DFT-r2SCAN predicts that AlPd2Ti3 (Cmmm) has a net magnetic moment of 0.00 μB per formula unit.

DFT-r2SCAN predicts that Sn2Pt3Mg2 (P-4m2) has a total magnetic moment of 0.00 μB per formula unit.

DFT-PBEsol predicts that VTaSi6C8 (Pm) (remark: another spin order may be lower) has a magnetic moment per formula unit of 0.73 μB.

DFT-r2SCAN predicts that Gd3Tl5O12 (R-3) (remark: the magnetic order is undecided) has a magnetic moment per formula unit of 0.00 μB.

DFT-PBEsol gives Rh4LaCsAs4 (P4/mmm) a magnetic moment of 0.00 μB per formula unit.

r2SCAN+rVV10 predicts that ScSiSe3 (R-3) has a magnetic moment of 0.00 μB/formula unit.

DFT-HSE06 gives Ca3Cu12MgO16 (Fm-3) a net magnetic moment of 0.00 μB/formula unit.

r2SCAN+U gives ceria (CeO2) (Fm-3m) a magnetic moment of 0.00 μB per formula unit.

DFT-r2SCAN predicts that SnFe2Ba3O9 (P-3m1) has a total spin moment of 8.00 μB/formula unit.

DFT-r2SCAN predicts that InPd4Sb (Pnma) has a total spin moment of 0.00 μB per formula unit.

DFT-PBEsol predicts that pyrophanite (MnTiO3) (R-3) (remark: not the ground state) has a total spin moment of 5.0 μB per formula unit.

DFT (LDA) predicts that Mn2Hg2CdO5 (R3m) (remark: another spin order may be lower) has a net magnetic moment of 9.33 μB/formula unit.

HSEsol gives RbZnSb (P63/mmc) a net magnetic moment of 0.00 μB per formula unit.

DFT-PBEsol predicts that Co2Fe3 (Fmmm) (remark: another spin order may be lower) has a total magnetic moment of 10.56 μB per formula unit.

HLE17 gives Pb2Ni2Np (I4/mmm) a net moment per formula unit of 0.00 μB.

r2SCAN+U gives GdTiMoO6 (P212121) (remark: the magnetic order is undecided) a magnetic moment of 0.00 μB per formula unit.